Simulation summary

* NdMg2(111) on t-ZrO2(101): r2SCAN+rVV10 (remark: this method failed a lab check: work of separation) work of separation W_sep 1.38 J m⁻²
* MgTi2O5(110) on Ca3Ti2O7(110): r2SCAN+rVV10 work of separation W_sep 1.46 J m⁻², d_min (film–substrate) 1.85 Å, interface dipole potential 1.27 eV
* I4/mcm Mo2B(001) on I-42m Cu2HgGeS4(001): r2SCAN+rVV10 (remark: this method failed a lab check: work of separation) work of separation W_sep 3.06 J m⁻²
* NiAl(110) on HfN(110) (rock salt structure): r2SCAN+rVV10 work of separation W_sep 3.05 J m⁻², effective work of adhesion min(W_sep, 2γ_metal) 3.05 J m⁻², film–substrate separation 2.22 Å
* Ag(100) on LaOBr(001): r2SCAN+rVV10 (remark: this method failed a lab check: work of separation) work of separation W_sep 0.387 J m⁻²
* Ge2ON2(110) on IrF3(01-12): r2SCAN+rVV10 work of separation W_sep 2.05 J m⁻², d_min (film–substrate) 1.86 Å, interface dipole potential -2.57 eV
* R-3m TlBiS2(0001) on I4/mmm Rb2HgO2(101), fit 3: r2SCAN+rVV10 work of separation W_sep 0.679 J m⁻², d_min (film–substrate) 2.72 Å, interface dipole potential 1.99 eV
* Pm-3m YMg(110) on Cmce P(010): r2SCAN+rVV10 (remark: this method failed a lab check: work of separation) work of separation W_sep 1.76 J m⁻²
* Nb3Pt(111) on KLaS2(0001): r2SCAN+rVV10 (remark: this method failed a lab check: work of separation) work of separation W_sep 0.60 J m⁻²
* MnF2(100) on SrTiO3(110): r2SCAN+rVV10 work of separation W_sep 1.59 J m⁻², d_min (film–substrate) 1.92 Å, interface dipole potential 0.37 eV
* Bi2Te2Se(0001) on WSe2(0001): r2SCAN+rVV10 work of separation W_sep 0.263 J m⁻², d_min (film–substrate) 3.60 Å, interface dipole potential -0.00310 eV
* F-43m CdSe(110) on Pnma MoO3(100), fit 2: r2SCAN+rVV10 work of separation W_sep 0.199 J m⁻², d_min (film–substrate) 2.69 Å, interface dipole potential -0.596 eV
* Fm-3m Xe(110) on R-3m CuInO2(01-12): r2SCAN+rVV10 work of separation W_sep 0.226 J m⁻², d_min (film–substrate) 3.46 Å, interface dipole potential -0.562 eV
* 4H SiC(11-20) on zinc-blende BN(100): r2SCAN+rVV10 work of separation W_sep 4.06 J m⁻², d_min (film–substrate) 1.48 Å, interface dipole potential 0.40 eV
* Sr2NBr(10-14) on PbS(110): r2SCAN+rVV10 work of separation W_sep 0.725 J m⁻², d_min (film–substrate) 2.35 Å, interface dipole potential -1.58 eV
* Pd2B(101) on Ta6S(001): r2SCAN+rVV10 work of separation W_sep 4.72 J m⁻², d_min (film–substrate) 2.24 Å, V_CPD 1.42 eV
* TlF(100) on rhombohedral Al2O3(11-23): r2SCAN+rVV10 work of separation W_sep 1.21 J m⁻², d_min (film–substrate) 1.71 Å, interface dipole potential -0.861 eV
* IrSi(011) on Ti3Al(10-10): r2SCAN+rVV10 work of separation W_sep 3.89 J m⁻², d_min (film–substrate) 2.32 Å, V_CPD 1.27 eV
* TaTe4(100) on rhombohedral InSe(0001): r2SCAN+rVV10 (remark: this method failed a lab check: work of separation) work of separation W_sep 0.24 J m⁻²
* Pnma LaYO3(100) on Pn-3m Cu2O(110): r2SCAN+rVV10 work of separation W_sep 1.54 J m⁻², d_min (film–substrate) 1.79 Å, interface dipole potential -1.08 eV
* SrNbO3(101) on NbRh3(100), coincidence cell 3: r2SCAN+rVV10 work of separation W_sep 3.88 J m⁻², d_min (film–substrate) 2.16 Å, V_CPD -2.57 eV
* Fm-3m CoSi2(111) on I4/mcm Fe2B(101): r2SCAN+rVV10 work of separation W_sep 3.65 J m⁻², d_min (film–substrate) 2.06 Å, V_CPD 1.01 eV
* P63/mmc Zr(0001) on Pmc21 AlGaN2(100) [wurtzite (11-20)], fit 4: r2SCAN+rVV10 (remark: this method failed a lab check: work of separation) work of separation W_sep 3.33 J m⁻²
* R-3m GeSb2Te4(0001) on P-3m1 SrMg2Sb2(0001): r2SCAN+rVV10 work of separation W_sep 0.41 J m⁻², d_min (film–substrate) 3.04 Å
* P21/c La2SiO5(100) on P42/nmc HfO2(001): r2SCAN+rVV10 work of separation W_sep 1.36 J m⁻², d_min (film–substrate) 2.09 Å, interface dipole potential -1.87 eV
* Al-terminated Nb2AlC(0001) (211 MAX type)–K(110) interface: r2SCAN+rVV10 work of separation W_sep 0.800 J m⁻², effective work of adhesion min(W_sep, 2γ_metal) 0.265 J m⁻², Young contact angle θY 0 deg, film–substrate separation 3.05 Å
* R-3m CdCl2(0001) on C2/c BiO2(111): r2SCAN+rVV10 work of separation W_sep 0.311 J m⁻², d_min (film–substrate) 3.01 Å, interface dipole potential -0.369 eV
* Cu(001) on Ta2C(01−12) (anti-CdI2 structure): r2SCAN+rVV10 work of separation W_sep 3.54 J m⁻², effective work of adhesion min(W_sep, 2γ_metal) 3.54 J m⁻², Young contact angle θY 41 deg, film–substrate separation 1.73 Å
* Pnnm RuAs2(010) on P21/c Ca3WO6(001): r2SCAN+rVV10 work of separation W_sep 0.953 J m⁻², d_min (film–substrate) 2.33 Å, interface dipole potential 1.33 eV
* R-3m SnSb2Te4(0001) on Fd-3m La2Zr2O7(110): r2SCAN+rVV10 work of separation W_sep 0.26 J m⁻², d_min (film–substrate) 3.21 Å, interface dipole potential 0.03 eV
* P63/mmc Pm(0001) on Fm-3m Cu(100), fit 4: r2SCAN+rVV10 work of separation W_sep 2.74 J m⁻², d_min (film–substrate) 2.69 Å, V_CPD -1.27 eV
* zinc-blende BN(110) on In2O3(110): r2SCAN+rVV10 work of separation W_sep 2.09 J m⁻², d_min (film–substrate) 1.48 Å, interface dipole potential 2.19 eV